Computed values

| Formula | Symmetry | Case | Functional | Remark | Pair association energy (negative favors association) [eV] |
|---|---|---|---|---|---|
| LuSr5O12 | P1 | pair arrangement: intermediate | DFT-PBEsol | doubtful: the cells may differ in a second way, such as a distortion that only some of them made, so their differences needn't come from the stated change | -1.261 |